Computed values

Mg1 O2 Zn1 (space group Cm, no. 8) was studied in MACE-MPA-0 (machine-learned potential), where its cell volume V (16 atoms) equals 196.0 Å³.
Within DFT (r2SCAN), SrY4In5 (space group P4/mmm) is found to have a unit cell volume (10 atoms) of 277.8 Å³.
Hf2 O8 Si1 Ti1 (space group I-4m2, no. 119) was studied in SevenNet-0 (machine-learned potential), where its unit cell volume (Z = 2) equals 279.6 Å³.
Within r2SCAN+rVV10, La1 Pd4 S8 Th1 (space group I-4, no. 82) is found to have a volume of the unit cell (Z = 2) of 564.8 Å³ and a volume per atom of 20.17 Å³.
4H-germanium was studied in DFT (r2SCAN), where its unit cell volume equals 183.0 Å³, its number of atoms in the cell equals 8 and its volume per atom equals 22.88 Å³.
dilead molybdate (Pb2MoO5) (space group Cc, no. 9) was studied in DFT (r2SCAN), where its unit cell volume equals 487.4 Å³ and its number of formula units Z equals 4.
K8Au4P2BiSb (space group Imm2) was studied in DFT (r2SCAN), where its conventional cell volume (32 atoms) equals 1015 Å³.
La8Co2Pt3 (space group C2/m) was studied in DFT (r2SCAN), where its conventional cell volume (26 atoms) equals 811.5 Å³ and its volume per atom equals 31.21 Å³.
C3H9AlCl2OSi (space group P2_1/c, no. 14) was studied in r2SCAN+rVV10, where its cell volume (68 atoms) equals 860.9 Å³.
gallium nitride (GaN) was studied in DFT (r2SCAN), where its unit-cell volume (Z = 2) equals 45.48 Å³.
Within DFT (r2SCAN), Au3 Ga1 Pd12 (space group P4/mmm, no. 123) is found to have a conventional cell volume of 245.0 Å³ and a number of formula units Z of 1.
Within DFT (PBE), Cr1 Li1 O4 Rb1 (space group P6_3, no. 173) is found to have a unit cell volume of 242.1 Å³ and a number of atoms in the cell of 14.